We ran r²SCAN+rVV10 on Nb(100)/Sr3SiO(010) (remark: this method failed a lab check: work of separation) and found that its work of separation is 1.44 J m⁻².
When In5P3Sb2 in R3m is calculated with PET-OMAD-S (machine-learned potential), the C44 is 21.59 GPa, the polycrystalline Poisson's ratio ν (Hill average) is 0.308, the theoretical Vickers hardness (H_v, empirical model) is 3.507 GPa, the polycrystalline longitudinal sound velocity is 3.999 km s⁻¹, the S-wave velocity of the polycrystalline material is 2.105 km s⁻¹ and the Θ_D (elastic) is 228.5 K.
When a (10-10)-oriented surface of intermetallic Cr2Al in P-3m1 (3.5-Å-thick slab) is calculated with HSE06, the vacuum work function is 3.78 eV.
When CaMg2MnS4 (calcium magnesium manganese sulfide) in I4/mmm (evaluated at temperature T = 300 K) is calculated with r²SCAN, the Λ_median of heat-carrying phonons is 6.6 nm, the median velocity of the phonons responsible for heat conduction is 3.3 km s⁻¹ and the median heat-carrier lifetime is 2.3 ps.
We ran r²SCAN on La2Ti3O9 (lanthanum titanium oxide) in P6_3/m and found that its La 5d PDOS per atom integrated over occupied states is 1.1, its mean energy of the filled lanthanum 5d states measured from the valence band edge is -2.22 eV, its La 4f PDOS per atom integrated over occupied states is 0.2, its mean energy of the filled lanthanum 4f states measured from the valence band edge is -1.29 eV, its Ti 3d PDOS per atom integrated over occupied states is 2.1 and its mean energy of the filled titanium 3d states measured from the valence band edge is -2.53 eV.
We ran r²SCAN+U on BaLaNbNiO6 in P1 and found that its Ba 5p PDOS per atom integrated over occupied states is 5.9, its mean energy of the filled barium 5p states measured from the valence band edge is -10.14 eV, its La 5d PDOS per atom integrated over occupied states is 1.1, its mean energy of the filled lanthanum 5d states measured from the valence band edge is -2.69 eV, its La 4f PDOS per atom integrated over occupied states is 0.2 and its mean energy of the filled lanthanum 4f states measured from the valence band edge is -1.76 eV.
When Y3Rh2Ge4 (yttrium rhodium germanide) in C2/m is calculated with r²SCAN, the Im ε_inter at ħω = 0.5 eV is 53, the Im ε_inter at ħω = 0.75 eV is 38, the Im ε_inter at ħω = 1 eV is 29, the Im ε_inter at ħω = 1.25 eV is 23, the Im ε_inter at ħω = 1.5 eV is 21 and the Im ε_inter at ħω = 2 eV is 18.
When rock-salt AgF in Fm-3m is calculated with HSE06 + spin-orbit coupling, the intrinsic carrier conc. (T = 900 K) is 1e+17 cm⁻³.